We ran r2SCAN+rVV10 with HSE06 band edges on I4/mmm In(101) on Fd-3m ZnFe2O4(111) (remark: this method failed a lab check: a barrier's change between two metals on one substrate) and found that its n-type barrier height is 0.87 eV and its p-type barrier height is 2.02 eV.

When YPd3 on diamond(110) is calculated with r2SCAN with HSE06 band edges (remark: this method failed its lab check), the n-type barrier height is 4.09 eV and the p-type barrier height is 1.21 eV.

We ran r2SCAN+rVV10 with HSE06 band edges on a SrTl (110)/Ag3PS4 (100) Schottky contact (remark: this method failed a lab check: a barrier's change between two metals on one substrate) and found that its n-type barrier height is 0.50 eV and its p-type barrier height is 1.80 eV.

We ran r2SCAN+rVV10 with HSE06 band edges on a Ru7B3 (0001)/CaF2 (111) Schottky contact (remark: this method failed a lab check: a barrier's change between two metals on one substrate) and found that its n-type barrier height is 3.61 eV and its p-type barrier height is 5.88 eV.

When Fm-3m Ag(100) on R-3m NaInSe2(10-14) is calculated with r2SCAN+rVV10 with HSE06 band edges (remark: this method failed a lab check: a barrier's change between two metals on one substrate), the n-type barrier height is 0.167 eV and the p-type barrier height is 1.61 eV.

We ran r2SCAN+rVV10 with HSE06 band edges on a CuS2 (100)/SrTiO3 (100) Schottky contact (remark: this method failed a lab check: a barrier's change between two metals on one substrate) and found that its n-type barrier height is 1.97 eV and its p-type barrier height is 1.37 eV.

We ran r2SCAN with HSE06 band edges on Re on top of Cd2SeTe (001) (remark: this method failed a lab check: a barrier's change between two contacts on one III–V crystal; this method failed a lab check: a barrier's change between two nitrides or other such compounds on Si or Ge) and found that its n-type barrier height is 0.296 eV and its p-type barrier height is 0.801 eV.

When a ThP (100)/Cu2WS4 (001) Schottky contact is calculated with r2SCAN+rVV10 with HSE06 band edges (remark: this method failed a lab check: a barrier's change between two metals on one substrate), the n-type barrier height is 0.37 eV and the p-type barrier height is 1.94 eV.